First-principles data

[r²SCAN] V6Pd2CuAu (Amm2), -3% uniaxial deformation along [001]: cell parameter a = 4.321 angstrom, length of lattice vector b = 4.326 angstrom, c-axis lattice parameter = 14.71 angstrom, density = 9.407 g/cm³, average nearest-neighbour interatomic distance = 2.574 angstrom, shortest Cu–neighbor distance in the first coordination shell = 2.633 angstrom